DFT results

Al2Ga3BP6 (Pmm2) by DFT-PBEsol -> volume of the unit cell (Z = 1) 223.7 Å³
B3 aluminum monophosphide by DFT (r2SCAN) -> volume of the conventional unit cell 163.9 Å³, number of atoms in the cell 8
Ag9Cu (Pmmm) by DFT-PBEsol -> conventional cell volume (Z = 1) 161.9 Å³
InScO3 (R-3) by DFT-PBEsol -> unit cell volume (hexagonal axes, Z = 6) 365.3 Å³
Sr3SiO5 (P4/ncc) by DFT (r2SCAN) -> cell volume V 522.0 Å³, number of formula units Z 4
TiNbAl6 (Cmmm) by DFT-PBE -> unit-cell volume 255.8 Å³, number of formula units Z 2
CdMg4O5 (I-4m2) by DFT (r2SCAN) -> unit cell volume (20 atoms) 253.1 Å³
Ba8Bi4OF2 (I4/mmm) by r²SCAN+rVV10 -> unit-cell volume (Z = 2) 1048 Å³
Li2BaSnSTeSe2 (Cm) by MACE-MPA-0 (machine-learned potential) -> conventional cell volume (Z = 2) 459.1 Å³
Ba2Nb5O8N (P4/mmm) by DFT (r2SCAN) -> unit-cell volume (Z = 1) 213.9 Å³
KAc2AlO5 (I4/mcm) by DFT (r2SCAN) -> conventional cell volume 576.0 Å³, number of formula units Z 4
GeS2 (Pa-3) by r²SCAN+D3(BJ) -> conventional cell volume 210.5 Å³, number of atoms in the cell 12, volume per atom 17.54 Å³
Ti3AlB (Pm-3m) by DFT-PBEsol -> conventional cell volume 75.74 Å³, number of atoms in the cell 5
ZrRh3B (Pm-3m) by DFT (r2SCAN) -> unit cell volume 69.43 Å³, number of atoms in the cell 5, volume per atom 13.89 Å³
PZT 75/25 (Pm) by HSEsol -> cell volume 275.4 Å³, number of atoms in the cell 20, volume per atom 13.77 Å³
EuBi3 (Pm-3m) by DFT (r2SCAN) -> conventional cell volume 124.8 Å³, number of atoms in the cell 4
Pb5CdSe3S3 (P4/mmm) by PET-MAD-S 1.6 (machine-learned potential) -> cell volume (12 atoms) 326.5 Å³
Ba3FeC4 (P-1) by DFT-PBEsol -> conventional cell volume 159.9 Å³, number of atoms in the cell 8
Ta3Co4Ge4 (Immm) by hybrid DFT (HSE06) -> unit cell volume (22 atoms) 297.2 Å³, volume per atom 13.51 Å³
CdZnSeTe (R3m) by MACE-MPA-0 (machine-learned potential) -> cell volume V (hexagonal axes) 357.9 Å³, number of atoms in the cell 12
Pb2CdSe2Te (Cm) by DFT-PBEsol -> unit cell volume 334.0 Å³, number of formula units Z 2
BiOS (I4/mmm) by DFT (r2SCAN) -> cell volume V (12 atoms) 226.8 Å³
CaCu2GeSi (I4mm) by DFT (LDA) -> unit cell volume (Z = 2) 157.9 Å³
CICl3 (R3m) by rev-vdW-DF2 -> cell volume (hexagonal axes, Z = 3) 463.6 Å³